Simulation summary

1. tetragonal CuAlI4 (I-4): HSE cell volume 494.0 Å³, number of atoms in the cell 12
2. GeSb2Se2Te2 (R3m): DFT-LDA volume of the unit cell (hexagonal axes) 568.8 Å³, number of atoms in the cell 21, volume per atom 27.09 Å³
3. hexagonal Mo4InGeC2 (P-6m2): r²SCAN unit cell volume 111.8 Å³, number of formula units Z 1
4. orthorhombic AgCu4AuSn2 (Pmm2): PET-OMat-S (machine-learned potential) unit-cell volume 129.4 Å³, number of atoms in the cell 8